P42/nmc ZrO2(100), distorted by relaxation, on P42/mnm RuO2(100) was studied in r2SCAN+rVV10 (remark: it rests on a soft mode; an idealized interface; this method failed its lab check), where its inverse interfacial capacitance density including ionic relaxation equals 1.4 m²/F and its ΔEOT (relaxed ions) equals 0.5 Å.